Calculated properties

At the r2SCAN+SOC level, mobile holes (h⁺) in ordered MgSe$_{0.5}$S$_{0.5}$ (#166) shows a peak τ-scaled power factor σS²/τ at 600 K under the constraint abs(S) ≥ 100 μV K⁻¹ of 19 ×10¹⁰ W/(m K² s).
At the r2SCAN meta-GGA level, NiSc$_{6}$Ge$_{2}$ (#189) shows a resistivity–mean free path product along the worst axis of 57.1 ×10⁻¹⁶ Ω m² and a transport spin polarisation of 5 %.
At the HSE06 hybrid DFT level, InH2 (P1) shows a calculated band-gap energy (incl. SOC) of 0.00 eV.
At the r2SCAN meta-GGA level, ordered Al$_{0.75}$Ga$_{0.25}$Te (#221) shows a volume per atom of 24.9 Å³ per atom.
At the PET-OMat-S (machine-learned potential) level, Sn3Ge2SiN8 (R3m) shows a modulus of rigidity (Hill average) of 133.4 GPa, a Young's modulus (Voigt–Reuss–Hill average) of 324.1 GPa, an elastic stiffness c11 of 380.2 GPa, an elastic stiffness c12 of 106.9 GPa, an elastic stiffness c13 of 72.16 GPa and an elastic stiffness c33 of 439.2 GPa.
According to r2SCAN meta-GGA, CaFeP (P4/nmm) has a mean-field critical temperature of 1750 K, a Curie-Weiss temperature θ$_{CW}$ of 1750 K and an energy span of the magnon dispersion of 520 meV.
According to r2SCAN meta-GGA, PaMn$_{3}$Na$_{4}$Se$_{8}$ (#166) has a Fermi-level DOS including spin-orbit effects of 0.21 per eV per atom.
According to DD-RSH-CAM, the sulfur vacancy (VS) in InSc$_{3}$S$_{6}$ (#146) (site 9b at 0.0 0.69 0.6) (remark: further charges may be stable) has a trap level E$_{t}$ − E$_{v}$ (0/+2) of 1.94 eV and a trap depth E$_{c}$ − E$_{t}$ (0/+2) of 0.80 eV.
According to r2SCAN+rVV10, glassy As$_{15}$Ge$_{34}$Se$_{51}$ (remark: a learned potential made the glass; this method failed its lab check; its conductivities tend to be low) has an Allen-Feldman thermal conductivity at 100 K of 0.148 W/(m K), an Allen-Feldman thermal conductivity at 150 K of 0.159 W/(m K), an Allen-Feldman thermal conductivity at 200 K of 0.164 W/(m K), an Allen-Feldman thermal conductivity at 250 K of 0.166 W/(m K), an Allen-Feldman thermal conductivity at 400 K of 0.169 W/(m K) and an Allen-Feldman thermal conductivity at 500 K of 0.170 W/(m K).
At the r2SCAN+rVV10 level, K$_{2}$TeBr$_{6}$ (potassium hexabromotellurate) (#128) shows an EFG tensor eigenvalue V$_{zz}$ for K of 1.23 ×10²¹ V/m², a potassium electric field gradient (EFG) asymmetry parameter of 0.51, an unsigned quadrupole coupling constant (QCC) of K of 1.80 MHz, a highest NQR transition frequency for K of 0.937 MHz, an EFG tensor eigenvalue V$_{zz}$ for Te of 2.21 ×10²¹ V/m² and a tellurium electric field gradient (EFG) asymmetry parameter of 0.00.
According to GGA-PBEsol, Ba$_{4}$Ge$_{3}$O$_{10}$ (#139) (-1.5% uniaxial strain along [110]) has a frequency of the lowest Γ-point optical mode (negative values denote imaginary frequencies) of 64.27 cm^-1.
According to r2SCAN meta-GGA, the neutral selenium vacancy (VSe) (site 5 of 8) in ordered Mg$_{0.5}$Zn$_{0.5}$Se (#8) (32-atom cell) has an avg. 1NN radial relaxation around the defect (+ outward, − inward) of -0.218 Å and a maximum host-atom displacement of 1.123 Å.